Q: What does r2SCAN+rVV10 give for CsNaLa2O4 (P21)?
A: The volume of the conventional unit cell (16 atoms) is 304.2 Å³ and the volume per atom is 19.01 Å³.

Q: What does PBEsol give for Fe2N (P-3m1)?
A: The volume of the conventional unit cell (Z = 1) is 27.64 Å³.